Simulation summary

## triclinic In7Ga3 (space group P-1, #2)
r²SCAN results
plasma frequency: 6.16 eV
rms Fermi velocity: 9.89 ×10⁵ m/s
resistivity times mean free path: 13.8 ×10⁻¹⁶ Ω m²
lowest plasma frequency: 5.17 eV
highest plasma frequency: 7.04 eV
resistivity times mean free path along best axis: 11.3 ×10⁻¹⁶ Ω m²

## rhombohedral La2Ni15Al2 (space group R-3m, #166)
r²SCAN results
plasma frequency: 2.63 eV
rms Fermi velocity: 1.99 ×10⁵ m/s
resistivity times mean free path: 17.0 ×10⁻¹⁶ Ω m²
lowest plasma frequency: 2.51 eV
highest plasma frequency: 2.86 eV
resistivity times mean free path along best axis: 13.6 ×10⁻¹⁶ Ω m²